CrNiTe2 (P-3m1) by r²SCAN (remark: doubtful; another spin order may be lower) → total spin moment 2.35 μB per formula unit